{"formula": "Ca3NSb", "sg": "Pm-3m", "xc": "GGA-PBEsol", "unit cell volume [Å³]": 111.5, "number of atoms in the cell": 5, "volume per atom [Å³]": 22.29}
{"formula": "potassium platinum sulfide K₂Pt₃S₄", "sg": "Fmmm, No. 69", "xc": "r²SCAN", "unit cell volume [Å³]": 863.3, "number of atoms in the cell": 36}
{"formula": "Sb2Te3", "sg": "R-3m", "xc": "PET-OMat-S+D3(BJ) (machine-learned potential)", "unit cell volume (hexagonal axes) [Å³]": 479.0, "number of formula units Z": 3}
{"formula": "Ba2Sn3O8", "sg": "C2/m", "xc": "HSE", "unit cell volume [Å³]": 419.2, "number of atoms in the cell": 26}
{"formula": "Sc₁₆Ge₁₅O₅₆C", "sg": "R-3m, No. 166", "xc": "r²SCAN", "unit cell volume (hexagonal axes) [Å³]": 2627, "number of formula units Z": 3}
{"formula": "aluminum indium gallium oxide Al₂InGaO₆", "sg": "P-3m1, No. 164", "xc": "MACE-MPA-0+D3(BJ) (machine-learned potential)", "unit cell volume [Å³]": 103.5, "number of formula units Z": 1, "volume per atom [Å³]": 10.35}
{"formula": "barium lanthanum oxide BaLa₂O₄", "sg": "Fd-3m, No. 227", "xc": "HSE", "unit cell volume [Å³]": 1146, "number of atoms in the cell": 56, "volume per atom [Å³]": 20.46}
{"formula": "KSnBi", "sg": "R3m", "xc": "r²SCAN", "unit cell volume (hexagonal axes) [Å³]": 350.4, "number of atoms in the cell": 9}
{"formula": "intermetallic Ag₄Au₅Pd", "sg": "P2/m, No. 10", "xc": "HSEsol", "unit cell volume (Z = 1) [Å³]": 165.9, "volume per atom [Å³]": 16.59}
{"formula": "intermetallic CdPtAgAu₅", "sg": "Immm, No. 71", "xc": "PET-OMAD-S (machine-learned potential)", "unit cell volume (16 atoms) [Å³]": 269.1, "volume per atom [Å³]": 16.82}
{"formula": "W₃TiCN₃", "sg": "Pmm2, No. 25", "xc": "r²SCAN-L", "unit cell volume [Å³]": 81.61, "number of formula units Z": 1}
{"formula": "GaRbAsH", "sg": "P6₃mc, No. 186", "xc": "GGA-PBEsol", "unit cell volume (8 atoms) [Å³]": 182.6}
{"formula": "intermetallic FeCoAu₂", "sg": "P4/nmm, No. 129", "xc": "r²SCAN", "unit cell volume [Å³]": 812.0, "number of atoms in the cell": 56}
{"formula": "SnNiTeO₆", "sg": "P-31c, No. 163", "xc": "r²SCAN+U", "unit cell volume [Å³]": 198.2, "number of formula units Z": 2, "volume per atom [Å³]": 11.01}
{"formula": "GeHf₂N₄", "sg": "P2₁/m, No. 11", "xc": "PET-MAD-S 1.6+D3(BJ) (machine-learned potential)", "unit cell volume (14 atoms) [Å³]": 203.3}
{"formula": "hafnium titanium nickel silicide Hf₂TiNiSi₄", "sg": "Pm, No. 6", "xc": "r²SCAN", "unit cell volume (Z = 1) [Å³]": 125.1}
{"formula": "AlGaPSb", "sg": "Pm, No. 6", "xc": "PET-OMAD-S (machine-learned potential)", "unit cell volume (8 atoms) [Å³]": 193.8}
{"formula": "beryllium hafnium fluoride BeHfF₆", "sg": "R-3, No. 148", "xc": "rev-vdW-DF2", "unit cell volume (hexagonal axes) [Å³]": 289.2, "number of atoms in the cell": 24}
{"formula": "gallium tin sulfide Ga₂SnS₅", "sg": "Imm2, No. 44", "xc": "r²SCAN+rVV10", "unit cell volume (16 atoms) [Å³]": 369.0}
{"formula": "lead indium gallium bromide PbIn₂GaBr₅", "sg": "Cmc2₁, No. 36", "xc": "r²SCAN+rVV10", "unit cell volume (Z = 4) [Å³]": 1168, "volume per atom [Å³]": 32.45}
{"formula": "potassium bismuth tin oxide KBiSn₂O₆", "sg": "C2/m, No. 12", "xc": "GGA-PBE", "unit cell volume (20 atoms) [Å³]": 372.3}
{"formula": "intermetallic Ti₂Mo₅", "sg": "R-3m, No. 166", "xc": "r²SCAN", "unit cell volume (hexagonal axes, Z = 3) [Å³]": 328.0}
{"formula": "ZnBeGeSiAs₄", "sg": "I-4, No. 82", "xc": "MACE-MPA-0 (machine-learned potential)", "unit cell volume [Å³]": 342.5, "number of atoms in the cell": 16}
{"formula": "BaSbAs", "sg": "P3m1", "xc": "optB88-vdW", "unit cell volume [Å³]": 100.3, "number of formula units Z": 1}